Calculated properties

Task: estimate the r2SCAN shifted to the HSE06 gap result for Bi2MgInO6 in R3.
Answer: long-wavelength index of refraction 2.51, ε_∞ 6.30, refractive index at 589 nm 2.59, double refraction at long wavelengths 0.137, optical birefringence at 589 nm 0.395 and direct absorption edge (α = 1 μm⁻¹) 1.14 eV

Task: estimate the MS-B86bl result for YPt in Pm-3m.
Answer: DOS within ~0.2 eV of E_F 0.506 states/eV per atom, ⟨v_F⟩ 8.694 10⁵ m/s, isotropically averaged Drude plasma energy 7.024 eV and orientation-averaged ρλ product 8.839 10⁻¹⁶ Ω m²

Task: estimate the r2SCAN+rVV10 result for BiAs in Fm-3m.
Answer: n(As 4p) per atom summed over filled states 3.7 and occupied As 4p band centre relative to E_F -2.80 eV

Task: estimate the r2SCAN result for Ba2SrCu2 in P4/mbm.
Answer: bulk modulus 19 GPa

Task: estimate the LDA result for BaIrPdO6 in P312 ((0001) in-plane biaxial strain of -1.6%).
Answer: net spin moment 0.29 μB/atom

Q: What does DD-RSH-CAM give for Sn substituting for In in orthorhombic AgInS2 (remark: further charges may be stable)?
A: The (+/−) defect level above the top of the valence band is 2.01 eV and the (+/−) defect level below the bottom of the conduction band is 0.10 eV.

Q: What does PET-OMat-S (machine-learned potential) give for spinel CoFe2O4 in Fd-3m (at 3 GPa)?
A: The volume per atom is 11.0 A^3/atom.

Task: estimate the PBEsol+DMFT result for a sheet of Ni2SnTe2 (two layers, turned 180°, Te over Te).
Answer: largest long-lived d-shell local moment in the paramagnetic state 0.058 μB, maximum equal-time d-shell moment 0.975 μB and quasiparticle mass renormalization 1.169

Task: estimate the DD-RSH-CAM result for Mg substituting for Al in Al2Ge2O7 in C2/c.
Answer: (3+/2+) defect level above the top of the valence band 2.14 eV, (3+/2+) defect level below the bottom of the conduction band 5.80 eV, (0/−) defect level above the top of the valence band 3.17 eV and (0/−) defect level below the bottom of the conduction band 4.77 eV

Q: What does r2SCAN+rVV10 give for amorphous P14Se86 (remark: a learned potential made the glass)?
A: The volumetric mass density is 4.04 g/cm^3.

Q: What does r2SCAN+rVV10 give for Na2HfCl6 in R-3 (at T = 300 K)?
A: The median heat-carrier speed in the most thermally conductive direction is 1.2 km/s and the κ-weighted median phonon lifetime for transport along the most conductive direction is 4.8 ps.

Task: estimate the r2SCAN result for Sr2LaTa3O11 in Immm.
Answer: n(La 5d) per atom summed over filled states 1.0, VBM-referenced center of mass of the occupied La 5d partial DOS -2.77 eV, n(La 4f) per atom summed over filled states 0.2, VBM-referenced center of mass of the occupied La 4f partial DOS -1.63 eV, n(Ta 5d) per atom summed over filled states 2.3 and VBM-referenced center of mass of the occupied Ta 5d partial DOS -3.60 eV